Simulation summary

compound	space group	functional	remark	result
Sc3CoZn2	P4/mmm	vdW-DF-cx	-	cell volume 101.3 Å³; number of atoms in the cell 6; volume per atom 16.89 Å³
Ca3Au6Ga5	Immm	DFT-r2SCAN	-	cell volume (Z = 2) 548.5 Å³
BaCaSr2Zn2Bi4	Cm	DFT-PBEsol	-	cell volume 653.2 Å³; number of atoms in the cell 20; volume per atom 32.66 Å³
Cs2PaOBr5	I4mm	r²SCAN+rVV10	-	cell volume 642.1 Å³; number of atoms in the cell 18
Zn2HfTiO6	R3	r²SCAN+rVV10	-	cell volume (hexagonal axes) 323.0 Å³; number of atoms in the cell 30; volume per atom 10.77 Å³
Ti3V2Al	Cmmm	PET-MAD-S 1.6 (machine-learned potential)	doubtful: it relaxed to a cell whose proportions differ from the given one's by over 8%	cell volume 186.5 Å³; number of formula units Z 2
RbY2AgS4	P-6m2	PET-OMAD-S (machine-learned potential)	-	cell volume 187.8 Å³; number of atoms in the cell 8
CsBaSb	P63/mmc	DFT-r2SCAN	-	cell volume 255.1 Å³; number of atoms in the cell 6
Ti5Si2P	I4/mcm	DFT-r2SCAN	-	cell volume 478.1 Å³; number of atoms in the cell 32; volume per atom 14.94 Å³
Sr2PdO4	I4/mmm	DFT-r2SCAN	-	cell volume 194.0 Å³; number of formula units Z 2
titanium orthosilicate	I41md	MACE-MPA-0+D3(BJ) (machine-learned potential)	-	cell volume 219.6 Å³; number of atoms in the cell 24
Zr3TiO6Te2	Pm	DFT-r2SCAN	-	cell volume 202.3 Å³; number of formula units Z 1; volume per atom 16.86 Å³
Rb2ZnCl2Br2	I4/mmm	MACE-MPA-0 (machine-learned potential)	-	cell volume 446.5 Å³; number of formula units Z 2
TiGeO4	I-4m2	DFT-PBEsol	-	cell volume 132.7 Å³; number of formula units Z 2; volume per atom 11.06 Å³
Bi8Se9	R-3m	rVV10	-	cell volume (hexagonal axes, Z = 3) 1570 Å³; volume per atom 30.78 Å³
cubic ZrO2	Fm-3m	DFT-PBEsol	-	cell volume (Z = 4) 130.4 Å³; volume per atom 10.87 Å³